Computed values

Task: estimate the r²SCAN+U result for NiPtF6 (space group P-31c).
Answer: S$_{vib}$ at 50 K 12.8 J/(mol K), S$_{vib}$ at 100 K 45.6 J/(mol K), S$_{vib}$ at 200 K 116.0 J/(mol K), S$_{vib}$ at 298 K 175.2 J/(mol K), S$_{vib}$ at 600 K 298.4 J/(mol K) and S$_{vib}$ at 1000 K 396.8 J/(mol K)

Q: What does r²SCAN+U give for O$_{6}$VY$_{3}$ (space group R$\bar{3}$)?
A: The S$_{vib}$ at 50 K is 9 J/(mol K), the S$_{vib}$ at 100 K is 40 J/(mol K), the S$_{vib}$ at 200 K is 121 J/(mol K), the S$_{vib}$ at 298 K is 193 J/(mol K), the S$_{vib}$ at 600 K is 347 J/(mol K) and the S$_{vib}$ at 1000 K is 470 J/(mol K).

Q: What does r²SCAN give for LiMgAlH6 (space group P321)?
A: The S$_{vib}$ at 50 K is 2.7 J/(mol K), the S$_{vib}$ at 100 K is 14.4 J/(mol K), the S$_{vib}$ at 200 K is 47.7 J/(mol K), the S$_{vib}$ at 298 K is 81.0 J/(mol K), the S$_{vib}$ at 600 K is 170.1 J/(mol K) and the S$_{vib}$ at 1000 K is 261.0 J/(mol K).

Q: What does r²SCAN give for Sr2ScGaO5 (space group Ima2)?
A: The S$_{vib}$ at 50 K is 13.5 J/(mol K), the S$_{vib}$ at 100 K is 54.0 J/(mol K), the S$_{vib}$ at 200 K is 135.9 J/(mol K), the S$_{vib}$ at 298 K is 203.4 J/(mol K), the S$_{vib}$ at 600 K is 342.0 J/(mol K) and the S$_{vib}$ at 1000 K is 452.7 J/(mol K).

Task: estimate the r²SCAN result for GaLaOSe$_{2}$ (space group Pca2$_{1}$).
Answer: S$_{vib}$ at 50 K 19.5 J/(mol K), S$_{vib}$ at 100 K 58.0 J/(mol K), S$_{vib}$ at 200 K 121.0 J/(mol K), S$_{vib}$ at 298 K 165.0 J/(mol K), S$_{vib}$ at 600 K 248.5 J/(mol K) and S$_{vib}$ at 1000 K 311.0 J/(mol K)

Task: estimate the r²SCAN result for Cu$_{3}$LaO$_{4}$ (space group Pm$\bar{3}$n).
Answer: S$_{vib}$ at 50 K 12.8 J/(mol K), S$_{vib}$ at 100 K 52.0 J/(mol K), S$_{vib}$ at 200 K 133.6 J/(mol K), S$_{vib}$ at 298 K 197.6 J/(mol K), S$_{vib}$ at 600 K 325.6 J/(mol K) and S$_{vib}$ at 1000 K 425.6 J/(mol K)

Task: estimate the r²SCAN result for CaSiSr (space group Pnma).
Answer: S$_{vib}$ at 50 K 12.3 J/(mol K), S$_{vib}$ at 100 K 38.4 J/(mol K), S$_{vib}$ at 200 K 80.1 J/(mol K), S$_{vib}$ at 298 K 107.7 J/(mol K), S$_{vib}$ at 600 K 158.4 J/(mol K) and S$_{vib}$ at 1000 K 196.5 J/(mol K)

Task: estimate the r²SCAN+U result for MnO$_{6}$PtTe (space group P$\bar{3}$1c).
Answer: S$_{vib}$ at 50 K 9.9 J/(mol K), S$_{vib}$ at 100 K 36.9 J/(mol K), S$_{vib}$ at 200 K 100.8 J/(mol K), S$_{vib}$ at 298 K 158.4 J/(mol K), S$_{vib}$ at 600 K 289.8 J/(mol K) and S$_{vib}$ at 1000 K 398.7 J/(mol K)

Task: estimate the r²SCAN+U+rVV10 result for C$_{4}$H$_{6}$CoO$_{6}$ (space group P2$_{1}$/c).
Answer: S$_{vib}$ at 50 K 15 J/(mol K), S$_{vib}$ at 100 K 56 J/(mol K), S$_{vib}$ at 200 K 134 J/(mol K), S$_{vib}$ at 298 K 199 J/(mol K), S$_{vib}$ at 600 K 362 J/(mol K) and S$_{vib}$ at 1000 K 524 J/(mol K)

Q: What does r²SCAN give for GaLa$_{2}$O$_{7}$Sb (space group Imma)?
A: The S$_{vib}$ at 50 K is 16 J/(mol K), the S$_{vib}$ at 100 K is 58 J/(mol K), the S$_{vib}$ at 200 K is 151 J/(mol K), the S$_{vib}$ at 298 K is 230 J/(mol K), the S$_{vib}$ at 600 K is 398 J/(mol K) and the S$_{vib}$ at 1000 K is 532 J/(mol K).

Task: estimate the r²SCAN result for La$_{2}$MgO$_{6}$Si (space group R$\bar{3}$).
Answer: S$_{vib}$ at 50 K 11 J/(mol K), S$_{vib}$ at 100 K 43 J/(mol K), S$_{vib}$ at 200 K 117 J/(mol K), S$_{vib}$ at 298 K 182 J/(mol K), S$_{vib}$ at 600 K 330 J/(mol K) and S$_{vib}$ at 1000 K 451 J/(mol K)

Q: What does r²SCAN give for B$_{3}$FMg$_{5}$O$_{9}$ (space group Pnma)?
A: The S$_{vib}$ at 50 K is 4 J/(mol K), the S$_{vib}$ at 100 K is 31 J/(mol K), the S$_{vib}$ at 200 K is 130 J/(mol K), the S$_{vib}$ at 298 K is 229 J/(mol K), the S$_{vib}$ at 600 K is 466 J/(mol K) and the S$_{vib}$ at 1000 K is 673 J/(mol K).

Q: What does r²SCAN+rVV10 give for KNaSe (space group Pnma)?
A: The S$_{vib}$ at 50 K is 15.0 J/(mol K), the S$_{vib}$ at 100 K is 45.6 J/(mol K), the S$_{vib}$ at 200 K is 90.0 J/(mol K), the S$_{vib}$ at 298 K is 118.5 J/(mol K), the S$_{vib}$ at 600 K is 169.8 J/(mol K) and the S$_{vib}$ at 1000 K is 207.9 J/(mol K).

Q: What does r²SCAN give for Sn(SeO3)2 (space group P21/c)?
A: The S$_{vib}$ at 50 K is 21.6 J/(mol K), the S$_{vib}$ at 100 K is 61.2 J/(mol K), the S$_{vib}$ at 200 K is 135.0 J/(mol K), the S$_{vib}$ at 298 K is 196.2 J/(mol K), the S$_{vib}$ at 600 K is 327.6 J/(mol K) and the S$_{vib}$ at 1000 K is 435.6 J/(mol K).

Task: estimate the r²SCAN+rVV10 result for As$_{4}$CdGe$_{2}$Mg (space group I$\bar{4}$).
Answer: S$_{vib}$ at 50 K 37.6 J/(mol K), S$_{vib}$ at 100 K 100.0 J/(mol K), S$_{vib}$ at 200 K 202.4 J/(mol K), S$_{vib}$ at 298 K 273.6 J/(mol K), S$_{vib}$ at 600 K 408.0 J/(mol K) and S$_{vib}$ at 1000 K 508.8 J/(mol K)

Q: What does r²SCAN give for NdGaO3 (space group Pnma)?
A: The S$_{vib}$ at 50 K is 6.0 J/(mol K), the S$_{vib}$ at 100 K is 24.5 J/(mol K), the S$_{vib}$ at 200 K is 66.0 J/(mol K), the S$_{vib}$ at 298 K is 102.0 J/(mol K), the S$_{vib}$ at 600 K is 179.0 J/(mol K) and the S$_{vib}$ at 1000 K is 240.0 J/(mol K).